Simulation summary

Cu3Ga4IrSr2 in P-4m2, Vac_Cu^× center (4-fold site), simulation box of 30 atoms by r2SCAN meta-GGA → mean outward shift of the defect site's first shell of neighbours -0.125 Å, largest shift of a host atom 0.201 Å
glassy La2O3–Al2O3–TiO2 (45.7 mol% La2O3, 26.7 mol% Al2O3, 27.6 mol% TiO2) by r2SCAN+rVV10 (remark: a learned potential made the glass) → density 5.110 g/cm³, Young's modulus 84.311 GPa, mean coordination of the cations 5.825, mean bond length 2.257 Å, formation energy -3.541 eV/atom
Ge2Pt2RhY in P-3m1 by r2SCAN meta-GGA → width of hyperbolic range 0.00 eV, mean interband ε2 from 800 to 2500 nm 27
Sr5Ca7 in Pmm2 by r2SCAN meta-GGA → nearest neighbours (Ca–Ca) 3.91 Å, nearest neighbours (Sr–Sr) 3.99 Å, nearest neighbours (Sr–Ca) 4.01 Å
ordered Cd0.25Zn0.75Se in P-4m2, (110) in-plane biaxial strain of +0.75% by r2SCAN meta-GGA (remark: without LO-TO splitting) → top optical phonon 230 cm⁻¹
chalcopyrite cadmium silicon arsenide, (100) biaxial strain, ε_∥ = +2%, ε_⊥ = 0 by PET-MAD-S 1.6 (machine-learned potential) → lowest optical phonon at the zone centre (negative if imaginary) 57.44 cm⁻¹
BaAg2SnSeS3 in P1 by HSE06 with spin–orbit coupling → undoped conductivity over relaxation time (best conducting, 600 K) 2.8e-05 ×10¹⁸ per Ω m s, undoped conductivity over relaxation time (best conducting, 900 K) 0.0025 ×10¹⁸ per Ω m s, undoped conductivity over relaxation time (second, 600 K) 2.2e-05 ×10¹⁸ per Ω m s, undoped conductivity over relaxation time (second, 900 K) 0.0020 ×10¹⁸ per Ω m s, undoped conductivity over relaxation time (third, 600 K) 1.3e-05 ×10¹⁸ per Ω m s, undoped conductivity over relaxation time (third, 900 K) 0.0012 ×10¹⁸ per Ω m s
HO5PrS in P2_1/c by r2SCAN meta-GGA → mean phonon frequency (Pr) 137 cm-1, mean phonon frequency (H) 1672 cm-1, mean phonon frequency (S) 693 cm-1, mean phonon frequency (O) 487 cm-1
ZnCr3O(PO4)3 in P21/m by r2SCAN+U shifted to the HSE06 gap → refractive index at 589 nm (nearly perpendicular to the ab plane) 1.80, refractive index at 589 nm (at 5° from a) 1.83, refractive index at 589 nm (along b) 1.85
CrMo2N in P6_3/mmc by WC (remark: doubtful: the result may owe much to the strain of another method's geometry) → net moment 0.51 μB per atom
F19Fe10O in Amm2 by r2SCAN+U shifted to the HSE06 gap → calculated onset above band gap 1.39 eV, onset of direct absorption at 10 per μm 5.87 eV, direct absorption at 589 nm 0.089 per μm, efficiency of an ideal solar cell 0.5 μm thick by direct absorption 4.1 %
Ni6TaV in Pmm2, 1:1 superlattice by PET-OMat-S (machine-learned potential) → volume 11.7 Å³ per atom
Ag2SnTe4Zn in I-4, temperature: 300 by Boltzmann equation in r2SCAN+rVV10 → mean lattice thermal conductivity at 300 K by the Boltzmann equation in r2SCAN 1.48 W/(m K), lattice thermal conductivity in its worst direction at 300 K by the Boltzmann equation in r2SCAN 1.45 W/(m K), ratio of the best direction's lattice thermal conductivity to the worst's at 300 K by the Boltzmann equation in r2SCAN 1.05, mean width of the phonons, as a share of their frequency, at 300 K by the Boltzmann equation in r2SCAN 4.23 %, share of the lattice thermal conductivity that is tunnelling between modes at 300 K by the Boltzmann equation in r2SCAN 5.73 %
4H-Ge in P63/mmc, at 300 K by r2SCAN meta-GGA → lattice thermal conductivity 44 W/(m K), isotopically pure lattice thermal conductivity 50 W/(m K), lattice thermal conductivity in 100 nm grains 16 W/(m K), lattice thermal diffusivity 26 mm²/s, isochoric heat capacity 1.68 MJ/(m³ K), heat capacity weighted anharmonic linewidth percent of frequency 0.43 [observed: Ge (phase not stated): thermal conductivity = 60 W/(m K) (300 K, n-type, resistivity 1.89e-6 ohm m)]
InPPd5 in P4/mmm, cell parameters taken from Ni5InP by GGA-PBEsol → density of states within about 0.2 eV of the Fermi level 0.102 states/eV per atom
half-Heusler HoNiSb(110)/tetragonal ZrO2(100) heterointerface by r2SCAN+rVV10 with HSE06 band edges (remark: 4f levels left out) → valence offset (film less substrate) 4.07 eV, conduction offset (film less substrate) -1.21 eV
AgCuGeTe4Zn(110) in I-4 by r2SCAN meta-GGA (remark: may be polar) → surface energy 0.39 J/m²
nitrosyl fluoride in Pnma by r2SCAN+rVV10 → density 2.08 g/cm³, energy above competing phases -11 meV/atom, cohesive energy 3.35 eV/atom [observed: NOF (solid): density = 1.719 g/cm³]
R-3m NaLuS2(10-14) on Pm-3m SrTiO3(100) by r2SCAN+rVV10 → work of separation 1.69 J/m², shortest distance across 2.37 Å, interface dipole 0.457 eV
GaLaPt2Si in P4/nmm by r2SCAN meta-GGA → nearest neighbours (Pt–Si) 2.45 Å, nearest neighbours (Pt–Ga) 2.55 Å, nearest neighbours (La–Si) 3.26 Å
K2CoI5 in I4mm by r2SCAN+U+rVV10 → net moment 0.25 μB per atom
kermesite (antimony oxysulfide), p-type conduction by r2SCAN with spin–orbit coupling → Seebeck coefficient at 600 K (doping 1e+18 per cm³) 636 μV/K, Seebeck coefficient at 600 K (doping 1e+19 per cm³) 437 μV/K, Seebeck coefficient at 600 K (doping 1e+20 per cm³) 241 μV/K, Seebeck coefficient at 600 K (doping 1e+21 per cm³) 68 μV/K
AlCu2Sr in P6_3/mmc by r2SCAN meta-GGA → shear modulus 30.3 GPa, Young's modulus 77.6 GPa, Poisson ratio 0.28, density 4.74 g/cm³, hydrostatic bulk modulus 56.4 GPa, universal anisotropy index 2.6
CoPaS3Tl in Cmcm by r2SCAN meta-GGA → nearest neighbours (Co–S) 2.28 Å, nearest neighbours (Pa–S) 2.68 Å, nearest neighbours (Tl–S) 3.26 Å
Pd2Au6Al in C2/m by r2SCAN meta-GGA → lowest optical phonon at the zone centre (negative if imaginary) 19.58 cm⁻¹
ordered PdSn0.5Ge0.5 in Pmn2_1 by r2SCAN meta-GGA → interband ε2 (3 eV) 13, interband ε2 (5 eV) 8.4
CuP3Si2 in Cc by r2SCAN meta-GGA → electronic permittivity by r2SCAN 12.66
Y3Au2In in P4/mmm by r2SCAN meta-GGA → field gradient Vzz (In) -5.45 ×10²¹ V/m², field gradient's asymmetry (In) 0.00, quadrupole coupling size (In) 102 MHz, highest NQR line (In) 17.0 MHz
zinc sulphate in I-4 by r2SCAN meta-GGA → bulk modulus 19 GPa
F-43m NbRuSb(110) on P42/mnm MnO2(110) by r2SCAN+rVV10 → work of separation 3.06 J/m², shortest distance across 1.87 Å, interface dipole -2.96 eV
ordered Hf0.8Zr0.2 in I4/m by SevenNet-l3i5 (machine-learned potential) → bulk modulus 104 GPa
BaCrF7Mg in P2_1/c by r2SCAN+U → electron mass (at 2° from a) 12 m_e, electron mass (along b) 14 m_e